Formula; Space group; Method; Result
Ga4Co5Y2; Fmmm, No. 69; r2SCAN meta-GGA; "hull distance 145 meV per atom; atomization energy per atom 4.21 eV per atom; DOS at the Fermi level 0.43 per eV per atom; band-structure Sommerfeld coefficient γ_band 11.1 mJ/(mol K²); density 7.12 g/cm^3"
ZnMg3N; Pm-3m, No. 221; r2SCAN meta-GGA; "hull distance 132 meV per atom; atomization energy per atom 2.66 eV per atom; DOS at the Fermi level 0.32 per eV per atom; band-structure Sommerfeld coefficient γ_band 3.80 mJ/(mol K²); density 3.30 g/cm^3"
YCo2GeC; Cmcm; r2SCAN meta-GGA; "hull distance 0.0 meV per atom; atomization energy per atom 5.46 eV per atom; DOS at the Fermi level 0.32 per eV per atom; band-structure Sommerfeld coefficient γ_band 3.75 mJ/(mol K²); density 7.17 g/cm^3"
ScMg16Al12; I-43m; r2SCAN meta-GGA; "hull distance 18 meV per atom; atomization energy per atom 2.63 eV per atom; DOS at the Fermi level 0.39 per eV per atom; band-structure Sommerfeld coefficient γ_band 26.7 mJ/(mol K²); density 2.22 g/cm^3"
AuZn3Ga; P21; r2SCAN meta-GGA; "hull distance 92 meV per atom; atomization energy per atom 2.19 eV per atom; DOS at the Fermi level 0.26 per eV per atom; band-structure Sommerfeld coefficient γ_band 3.00 mJ/(mol K²); density 9.59 g/cm^3; E_form (SOC) -0.061 eV per atom"
SrBiUO2; I4mm; r2SCAN meta-GGA; "hull distance 52 meV per atom; atomization energy per atom 5.61 eV per atom; DOS at the Fermi level 0.31 per eV per atom; band-structure Sommerfeld coefficient γ_band 3.65 mJ/(mol K²); density 8.54 g/cm^3; E_form (SOC) -2.590 eV per atom"
Sc3TaPd12; P4/mmm; r2SCAN meta-GGA; "hull distance 0.0 meV per atom; atomization energy per atom 5.12 eV per atom; DOS at the Fermi level 0.27 per eV per atom; band-structure Sommerfeld coefficient γ_band 10.1 mJ/(mol K²); density 10.63 g/cm^3; E_form (SOC) -0.791 eV per atom"
Pt2Rh7; P-31m, No. 162; r2SCAN meta-GGA; "hull distance 8 meV per atom; atomization energy per atom 5.51 eV per atom; DOS at the Fermi level 1.50 per eV per atom; band-structure Sommerfeld coefficient γ_band 31.86 mJ/(mol K²); density 14.56 g/cm^3; E_form (SOC) -0.014 eV per atom"
Ca2GaBr; P21/m; r2SCAN+rVV10; "hull distance 0.0 meV per atom; atomization energy per atom 3.40 eV per atom; DOS at the Fermi level 0.13 per eV per atom; band-structure Sommerfeld coefficient γ_band 1.20 mJ/(mol K²); density 3.55 g/cm^3"
LaPdAu2; Cmcm; r2SCAN meta-GGA; "hull distance 0.0 meV per atom; atomization energy per atom 4.53 eV per atom; DOS at the Fermi level 0.33 per eV per atom; band-structure Sommerfeld coefficient γ_band 3.12 mJ/(mol K²); density 12.44 g/cm^3; E_form (SOC) -0.819 eV per atom"
La2Ir2In; C2/c; r2SCAN meta-GGA; "hull distance 0.0 meV per atom; atomization energy per atom 5.69 eV per atom; DOS at the Fermi level 0.58 per eV per atom; band-structure Sommerfeld coefficient γ_band 6.90 mJ/(mol K²); density 10.82 g/cm^3; E_form (SOC) -0.775 eV per atom"
Cu2RhNi2; C2/m, No. 12; r2SCAN meta-GGA; "hull distance 62 meV per atom; atomization energy per atom 4.45 eV per atom; DOS at the Fermi level 0.96 per eV per atom; band-structure Sommerfeld coefficient γ_band 11.35 mJ/(mol K²); density 9.91 g/cm^3"
IrB2; Pmmn, No. 59; r2SCAN meta-GGA; "hull distance 59 meV per atom; atomization energy per atom 6.62 eV per atom; DOS at the Fermi level 0.26 per eV per atom; band-structure Sommerfeld coefficient γ_band 1.83 mJ/(mol K²); density 12.43 g/cm^3; E_form (SOC) -0.110 eV per atom"
Y2Zn2Sn; P4/mbm; r2SCAN meta-GGA; "hull distance 44 meV per atom; atomization energy per atom 3.48 eV per atom; DOS at the Fermi level 0.31 per eV per atom; band-structure Sommerfeld coefficient γ_band 3.65 mJ/(mol K²); density 6.30 g/cm^3; E_form (SOC) -0.590 eV per atom"
CaPu2I6; C2/m; r2SCAN+rVV10; "hull distance 33 meV per atom; atomization energy per atom 3.56 eV per atom; DOS at the Fermi level 0.21 per eV per atom; band-structure Sommerfeld coefficient γ_band 4.41 mJ/(mol K²); density 5.86 g/cm^3; E_form (SOC) -1.438 eV per atom"
SnZn3Mg2; P63/mmc, No. 194; r2SCAN meta-GGA; "hull distance 82 meV per atom; atomization energy per atom 1.92 eV per atom; DOS at the Fermi level 0.30 per eV per atom; band-structure Sommerfeld coefficient γ_band 4.20 mJ/(mol K²); density 5.21 g/cm^3; E_form (SOC) -0.074 eV per atom"